Calculations on intermetallic Y2Ni2Al (Immm, #71) with r²SCAN yield a cell volume of 186.8 Å³ and a number of atoms in the cell of 10. With PET-OMat-S+D3(BJ) (machine-learned potential), we obtain for Br3I3Mg2Pb (Pm, #6) a unit cell volume of 587.1 Å³ and a number of formula units Z of 2. With GGA-PBE, we obtain for BCFe6 (Pmc21, #26) a conventional cell volume (16 atoms) of 153.4 Å³. With optB86b-vdW, we obtain for TlSiP (P-3m1) a unit cell volume (Z = 2) of 135.2 Å³. With GGA-PBE, we obtain for Cr4Nb2Ge5 (Ibam) a volume of the unit cell (Z = 4) of 635.4 Å³. Calculations on scandium hafnium hydride (ScHfH4) (R-3m, #166) with PET-MAD-S 1.6 (machine-learned potential) yield a cell volume V (hexagonal axes) of 158.5 Å³, a number of atoms in the cell of 18 and a volume per atom of 8.808 Å³. With SOGGA, we obtain for HgMg3Se3Te (P3m1, #156) a unit cell volume (8 atoms) of 224.3 Å³ and a volume per atom of 28.04 Å³. With BLYP, we obtain for intermetallic Zr3CoNi2Al3 (P-62m, #189) a unit cell volume of 148.9 Å³ and a number of formula units Z of 1. With r²SCAN, we obtain for silver indium aluminum oxide (Ag2InAlO4) (R-3m, #166) a volume of the unit cell (hexagonal axes) of 295.9 Å³, a number of atoms in the cell of 24 and a volume per atom of 12.33 Å³. With r²SCAN, we obtain for intermetallic Ca4ScPd5 (P4/mmm, #123) a unit cell volume (10 atoms) of 207.5 Å³ and a volume per atom of 20.75 Å³. With PET-MAD-S 1.6 (machine-learned potential), we obtain for tantalum sulfide (TaS) (I41md, #109) a unit cell volume (8 atoms) of 122.7 Å³. With GGA-PBEsol, we obtain for intermetallic Sc2RuIr (Fm-3m, #225) a volume of the conventional unit cell (Z = 4) of 256.3 Å³. Calculations on CoO6Sr2Te (I4/m, #87) with GGA-PBE yield a unit-cell volume of 263.9 Å³, a number of formula units Z of 2 and a volume per atom of 13.19 Å³. Calculations on Ta2NbRuN4 (Pmm2) with r2SCAN+SOC yield a volume of the unit cell (8 atoms) of 85.54 Å³. Calculations on tetragonal PbTiO3 (P4mm) with GGA-PBEsol (remark: doubtful: it relaxed to a cell whose proportions differ from the given one's by over 8%) yield a volume of the conventional unit cell of 63.38 Å³ and a number of atoms in the cell of 5. Calculations on YAlO3 (Pnma) with r2SCAN+rVV10 yield a volume of the unit cell (Z = 4) of 202.2 Å³. Calculations on In2NP (P3m1, #156) with SevenNet-0+D3(BJ) (machine-learned potential) yield a cell volume V of 161.9 Å³, a number of atoms in the cell of 8 and a volume per atom of 20.24 Å³. With mBEEF, we obtain for O8SbSiSrV (P3, #143) a unit-cell volume (Z = 1) of 162.7 Å³ and a volume per atom of 13.56 Å³. With GGA-PBEsol, we obtain for barium scandium tantalum oxide (Ba2ScTaO6) (P4/mmm, #123) a unit cell volume of 137.8 Å³ and a number of atoms in the cell of 10. Calculations on Li3Ba3In (Cmcm) with r²SCAN yield a cell volume of 1055 Å³ and a number of formula units Z of 4. Calculations on chalcopyrite As2GeMg with GGA-PBEsol yield a unit cell volume (16 atoms) of 394.3 Å³. With r2SCAN+rVV10, we obtain for intermetallic SrCa3Ag4 (P3m1, #156) a cell volume V of 254.6 Å³, a number of formula units Z of 1 and a volume per atom of 31.83 Å³. Calculations on potassium titanium chromium oxide (K2Ti4Cr2O13) (C2/m, #12) with PBE+U yield a unit cell volume (Z = 2) of 539.7 Å³. With r²SCAN, we obtain for palladium boride (Pd4B) (P63/mmc, #194) a unit-cell volume (Z = 4) of 275.8 Å³ and a volume per atom of 13.79 Å³. With r²SCAN, we obtain for C3GeSiSn (Cm, #8) a volume of the conventional unit cell (Z = 2) of 156.4 Å³. Calculations on intermetallic AgCo4Ni3 (P3m1, #156) with r²SCAN yield a cell volume V of 92.12 Å³ and a number of atoms in the cell of 8. Calculations on Na3TaSeS3 (R3c) with r2SCAN+rVV10 yield a volume of the unit cell (hexagonal axes) of 1127 Å³ and a number of formula units Z of 6. With MACE-MPA-0 (machine-learned potential), we obtain for intermetallic Zr2Sc4CoBi2 (Amm2, #38) a conventional cell volume (Z = 2) of 401.6 Å³. Calculations on intermetallic Sm3Ni2RuAl3 (P-62m, #189) with r²SCAN yield a unit cell volume (9 atoms) of 172.7 Å³. Calculations on Mn3Si (P63/mmc) with r²SCAN yield a volume of the conventional unit cell of 100.8 Å³ and a number of atoms in the cell of 8. Calculations on Al2FeIr2NiV2 (P-4m2, #115) with r²SCAN yield a unit cell volume (8 atoms) of 104.2 Å³ and a volume per atom of 13.02 Å³. With r²SCAN, we obtain for HgAs (Pbca) a unit cell volume (Z = 8) of 422.7 Å³.